{"formula": "Rh₂CoAl", "sg": "P4/mmm", "xc": "r2SCAN", "Vzz at the Al nucleus [×10²¹ V/m²]": -0.35, "(Vxx − Vyy)/Vzz at the Al site": 0.00, "absolute value of eQV_zz/h at the aluminum nucleus [MHz]": 1.22, "max. NQR freq. (Al) [MHz]": 0.367}
{"formula": "CsScCdBr₆", "sg": "P312", "xc": "r2SCAN", "softest optical mode frequency at q = 0 (negative if unstable) [1/cm]": 34.43, "⟨ε∞⟩": 2.976, "mean long-wavelength refractive index": 1.725, "refractive index difference ne − no": -0.154}
{"formula": "La₃Ni₃Ge", "sg": "C2/m", "xc": "r2SCAN", "DOS(EF) [per eV per atom]": 0.90}
{"formula": "sapphire (aluminium oxide)", "case": "Ca on the Al site next to Ca on the Al site (CaAl–CaAl)", "xc": "HSE06", "remark": "the host may rearrange around Ca_Al–Ca_Al(+2); shallow levels aren't counted", "highest stable charge state [e]": 2}
{"formula": "Na2Fe2Cl7", "sg": "P21", "xc": "HSE06", "calculated smallest direct gap [eV]": 2.94}
{"formula": "ordered Mg₀.₄Zn₀.₆Se", "sg": "I4̄m2", "xc": "PBEsol", "remark": "doubtful: two programs disagree under PBEsol", "refractive index difference ne − no": -0.038}
{"formula": "ZrRu₆P₄", "sg": "P6̄m2", "xc": "PBEsol", "DOS near EF (about ±0.4 eV) [states/eV per atom]": 0.379, "GH [GPa]": 111.3, "VRH-averaged elastic modulus E [GPa]": 294.1, "single-crystal elastic constant C11 [GPa]": 453.8, "single-crystal elastic constant C12 [GPa]": 186.5, "single-crystal elastic constant C13 [GPa]": 193.8}
{"formula": "Rh₃Pt₅", "sg": "I4̄m2", "xc": "PBEsol", "heat of formation [eV per atom]": -0.02}
{"formula": "scheelite-type yttrium arsenate", "sg": "I4₁/a", "xc": "r2SCAN", "me* in the ab plane [m₀]": 0.51, "effective mass of electrons along the crystallographic c axis [m₀]": 0.59}
{"formula": "K₂NaScO₃", "sg": "Cmme", "xc": "r2SCAN", "effective electron mass in the a direction [m₀]": 0.42, "effective mass of electrons along the crystallographic c axis [m₀]": 0.52, "electron effective mass along [010] [m₀]": 0.52}
{"formula": "CdSnAsP", "sg": "I2₁2₁2₁", "case": "O on the As site (OAs)", "xc": "r2SCAN+rVV10 with HSE06 band edges", "remark": "further charges may be stable", "ZPL for capture of a valence-band hole (initial charge state -1) [eV]": 0.53, "lattice reorganization energy λ (h⁺ capture, initial q = -1) [eV]": 0.30, "average phonon energy for hole capture in charge state -1 [meV]": 17, "lower limit on the Huang–Rhys factor for hole capture by a center of charge -1": 17.2, "classical barrier height Eb for nonradiative h⁺ capture at q = -1 [eV]": 0.04}
{"formula": "trigonal BaMg₂P₂(0001) contacted by monoclinic MoO₂(101̄)", "xc": "r2SCAN+rVV10 with HSE06 band edges", "remark": "this method failed a lab check: a barrier's change between two metals on one substrate", "Schottky barrier to the conduction band [eV]": 1.36, "Schottky barrier to the valence band [eV]": 0.39}
{"formula": "ordered K₀.₅Na₀.₅BaI₃", "sg": "R3", "xc": "r2SCAN+rVV10", "calculated Eg [eV]": 4.60}
{"formula": "bilayer with BiOBr on top of ZrSeS", "xc": "r2SCAN+rVV10 with HSE06 band edges", "remark": "this method failed a lab check: barrier for holes", "VBO (ZrSeS relative to BiOBr) [eV]": 1.66}
{"formula": "SmOF", "sg": "R-3m", "case": "interstitial Sm", "xc": "r2SCAN with HSE06 band edges", "remark": "4f levels left out", "acceptor ionization energy (0/−) [eV]": 5.35, "(0/−) thermodynamic transition level below the conduction band edge [eV]": 0.89}
{"formula": "calcite-type ferric borate", "case": "Fe 2p3/2 core-level photoemission", "xc": "r2SCAN+U", "core-level-to-VBM binding energy difference [eV]": 711.46}